DFT results

La2RhPt4Ga3 (P-4m2) was studied in DFT (r2SCAN), where its interband imaginary permittivity ε″ at 3 eV equals 10 and its interband imaginary permittivity ε″ at 5 eV equals 8.9.
Sr3Sc2MoO9 (C2/m) was studied in hybrid DFT (HSE06), where its calculated E$_{g}$^dir equals 3.15 eV and its calculated E$_{g}$ (with SOC) equals 3.14 eV.